{"compound": "CaP2Se6V", "space_group": "P-31c, trigonal", "method": "r²SCAN+rVV10", "volume of the conventional unit cell (20 atoms) [Å³]": 491.4}
{"compound": "Ca3HfZr2N6", "space_group": "C2/m", "method": "DFT (r2SCAN)", "volume of the conventional unit cell (Z = 2) [Å³]": 316.3}
{"compound": "Cu3Se4V", "space_group": "Imm2, orthorhombic", "method": "DFT-PBEsol", "volume of the conventional unit cell [Å³]": 638.0, "number of atoms in the cell": 32}
{"compound": "PdRhTi4", "space_group": "P4/mmm, tetragonal", "method": "PET-OMat-S (machine-learned potential)", "volume of the conventional unit cell [Å³]": 94.80, "number of atoms in the cell": 6, "volume per atom [Å³]": 15.80}
{"compound": "CrO6Se", "space_group": "Pmma, orthorhombic", "method": "PET-OMat-S (machine-learned potential)", "volume of the conventional unit cell (16 atoms) [Å³]": 255.0}
{"compound": "LaTiBN", "space_group": "P4/nmm", "method": "DFT-PBEsol", "volume of the conventional unit cell [Å³]": 118.2, "number of formula units Z": 2}
{"compound": "PdTiS2", "space_group": "P21/m", "method": "r²SCAN+rVV10", "volume of the conventional unit cell (8 atoms) [Å³]": 136.5, "volume per atom [Å³]": 17.06}
{"compound": "CoGa2NiPt2", "space_group": "P-1, triclinic", "method": "PET-OMat-S (machine-learned potential)", "volume of the conventional unit cell (Z = 1) [Å³]": 82.02, "volume per atom [Å³]": 13.67}
{"compound": "Al2Au2Zr", "space_group": "I4/mmm, tetragonal", "method": "DFT (r2SCAN)", "volume of the conventional unit cell [Å³]": 175.8, "number of formula units Z": 2}
{"compound": "AgS4Sn2Y", "space_group": "P2/m, monoclinic", "method": "DFT-PBEsol", "volume of the conventional unit cell (Z = 1) [Å³]": 177.7}
{"compound": "OsOF4", "space_group": "P212121", "method": "r²SCAN+rVV10", "volume of the conventional unit cell [Å³]": 636.5, "number of formula units Z": 8}
{"compound": "CaF6Fe", "space_group": "P-1, triclinic", "method": "r²SCAN+U", "volume of the conventional unit cell [Å³]": 110.2, "number of formula units Z": 1, "volume per atom [Å³]": 13.78}